First-principles data

NbCrB3 (space group Amm2, no. 38) (1/1 superlattice) was studied in optPBE-vdW, where its net magnetization equals 0.12 μB per atom.
MgHg2Te3 (space group Cmc21, no. 36) was studied in r2SCAN+rVV10, where its bulk modulus B_0 equals 41 GPa.
Within r²SCAN, WRh (space group Pmma, no. 51) (remark: doubtful: differences from other cells or methods may come from unequal k-meshes, smearings or other settings) is found to have a min. optical phonon freq. at Γ (imag. as negative) of 73.04 cm⁻¹.
Ca6PdAu5 (space group Cmmm, no. 65) was studied in r²SCAN, where its reflectance (λ = 450 nm) equals 47 %, its reflectance (λ = 550 nm) equals 56 %, its reflectance (λ = 633 nm) equals 57 % and its reflectance (λ = 650 nm) equals 61 %.
GeTa3C3Sn (space group Amm2) was studied in PET-OMat-S (machine-learned potential), where its min. optical phonon freq. at Γ (imag. as negative) equals 74.32 cm⁻¹.
Hf5W (space group P4/mmm) was studied in HISS, where its min. optical phonon freq. at Γ (imag. as negative) equals 63.32 cm⁻¹.
yttrium iron garnet (Y3Fe5O12) was studied in PBEsol+DMFT, where its maximum PM-phase persistent d-shell moment equals 4.722 μ_B and its maximum instantaneous local moment of a d shell equals 4.747 μ_B.
Within r²SCAN, LaFeCoAs2 (space group I-4m2) is found to have a Co 3d-band center vs. E_F (occupied states) of -2.35 eV, an As 4s orbital occupancy per atom of 1.6, an As 4s-band center vs. E_F (occupied states) of -11.92 eV, an As 4p orbital occupancy per atom of 3.8 and an As 4p-band center vs. E_F (occupied states) of -4.10 eV.
alpha-SrUO4 (at T = 300 K) was studied in r²SCAN, where its lattice thermal conductivity along the a axis equals 8.2 W/(m K), its b-axis lattice thermal conductivity equals 8.2 W/(m K) and its lattice thermal conductivity κ_l in the c direction equals 8.0 W/(m K).
Within r2SCAN+rVV10, Rb3Dy2ErS6 (space group C2/m, no. 12) is found to have an E_form of -2.18 eV/atom.
Within r²SCAN, Mg3PtAl3Sn2 (space group P-62m) is found to have an interband part of Im ε(ω) at a photon energy of 0.5 eV of 12, an interband part of Im ε(ω) at a photon energy of 0.75 eV of 13, an interband part of Im ε(ω) at a photon energy of 1 eV of 7.5, an interband part of Im ε(ω) at a photon energy of 1.25 eV of 16, an interband part of Im ε(ω) at a photon energy of 1.5 eV of 26 and an interband part of Im ε(ω) at a photon energy of 2 eV of 41.
Na3Li3TePo2 (space group Imm2, no. 44) (ε_[001] = +2.25%, uniaxial) was studied in GGA-PBEsol, where its min. optical phonon freq. at Γ (imag. as negative) equals 40.80 cm⁻¹, its ⟨ε_∞⟩ equals 5.223 and its n_avg (long-wavelength limit, mean over directions) equals 2.285.
Li at an interstitial site (Li(i)) in VO(PO4) (space group P4/n, no. 85) (in the growth limit that most favours this defect) was studied in r2SCAN+rVV10 with HSE06 band edges, where its defect formation energy at the valence band maximum (q = +1) equals -1.77 eV and its defect formation energy at the valence band maximum (q = 0) equals 0.46 eV.
Within GGA-PBEsol, Y2CoPt3Si4 (space group P-4m2) is found to have an E_form of -1.08 eV/atom.
Within r²SCAN, Pt2GaSi2 (space group P63/mmc, no. 194) is found to have a calculated band gap of 0.00 eV.
Within r2SCAN+rVV10 shifted to the HSE06 gap, BaOs2F12 (space group P-1, no. 2) is found to have a 589 nm refractive index along an indicatrix axis inclined at 47° to b of 1.68, a 589 nm refractive index along an indicatrix axis inclined at 16° to a of 1.70 and an index of refraction at 589 nm for light polarized 35° from the c-axis of 1.71.
Within GGA-PBEsol, Fe3Si (space group Fm-3m) (-2.4% uniaxial strain along [110]) is found to have a min. optical phonon freq. at Γ (imag. as negative) of 264.9 cm⁻¹.
BaIrZn2Al (space group P4/mmm, no. 123) was studied in r²SCAN, where its E_form equals -0.50 eV/atom.
HfW4Si3C8 (space group P3m1, no. 156) (biaxial ε_∥ = -1.5%, (0001) plane) was studied in GGA-PBEsol, where its cell volume per atom equals 11.9 Å3/atom.
CAsF5N2OS2 (space group P21/c, no. 14) was studied in r2SCAN+D3(BJ), where its electron band mass equals 5.21 m0.
Ca2PtPuO6 (space group C2/m, no. 12) was studied in r²SCAN, where its calculated minimum direct energy gap equals 0.78 eV and its calculated band gap with SOC equals 0.54 eV.
Ba2SnBiP (space group P21/m) was studied in r2SCAN+rVV10, where its density of electronic states at ε_F equals 0.048 per eV per atom.
Within r2SCAN with HSE06 band edges, an Al dopant on a Zn site (Al(Zn)) in Dy2ZnS4 (space group Pnma, no. 62) (in the growth limit that most favours this defect) (remark: further charges may be stable) is found to have a defect formation energy at mid-gap of -0.72 eV.
CeTcMnSi2 (space group I-4m2, no. 119) was studied in r²SCAN, where its interband part of Im ε(ω) at a photon energy of 3 eV equals 11 and its interband part of Im ε(ω) at a photon energy of 5 eV equals 7.9.
Zr5Sn5O14 (space group P1, no. 1) was studied in r2SCAN+U+rVV10, where its E_form equals -2.62 eV/atom.
Within r²SCAN, TaSbO4 (space group Pnna, no. 52) is found to have a net magnetization of 0.00 μB per atom.
Within r²SCAN, Ti3TaCo4 (space group R-3m, no. 166) is found to have a DOS at the Fermi level (SOC included) of 0.70 per eV per atom and a cohesive energy with SOC of 5.34 eV/atom.
Within r2SCAN+rVV10, Nb3Se4(10-10) grown on SiO2(001) [I-42d] is found to have a d_min (film–substrate) of 2.28 angstrom and an interfacial dipole energy of -4.57 eV.
Within r²SCAN, MgPd6Zn5 (space group Cmmm, no. 65) is found to have a real permittivity ε′ at 633 nm of -6.9 and an imaginary dielectric function ε_2(633 nm) of 10.
Within r2SCAN + spin-orbit coupling, β-AgGaO2 is found to have a valence-band spin splitting Δ_v of 110 meV, an energy separation of the spin-split conduction bands of 0.00 meV and a spin-splitting coefficient α_CB of 0.07 eV Å.
Within r²SCAN, Hg3ZrS2F6 (space group P-3m1) is found to have a bulk modulus B_0 of 32 GPa.
Within r2SCAN + spin-orbit coupling, electron carriers in Ge3Sb4O12 (space group I-43d, no. 220) is found to have a maximum PF/τ at 300 K of 20 ×10¹⁰ W/(m K² s), a maximum PF/τ at 600 K of 29 ×10¹⁰ W/(m K² s) and a maximum PF/τ at 900 K of 31 ×10¹⁰ W/(m K² s).